Simulation summary

| formula | space group | system | method | result |
|---|---|---|---|---|
| VPt₃ | No. 139 | constrained to the VAg₃ lattice | PBEsol | calculated electronic band gap 0.00 eV |
| Ho₂Mo₃Si₄ | No. 14 | - | r2SCAN | average volume per atom 16.6 Å³/atom |
| La₂Be₂O₅ | No. 15 | - | r2SCAN | 44 component of the elastic stiffness tensor in Voigt notation 75.0 GPa; 55 component of the elastic stiffness tensor in Voigt notation 89.6 GPa; 66 component of the elastic stiffness tensor in Voigt notation 73.2 GPa; 15 component of the elastic stiffness tensor in Voigt notation -40.4 GPa; 25 component of the elastic stiffness tensor in Voigt notation -16.4 GPa; 35 component of the elastic stiffness tensor in Voigt notation -9.4 GPa |
| C₁₅H₁₄N₂O₃ | No. 15 | - | r2SCAN+rVV10 | formation energy relative to the convex hull 224 meV per atom; E_coh 5.06 eV atom⁻¹; density ρ 1.41 g/cm³ |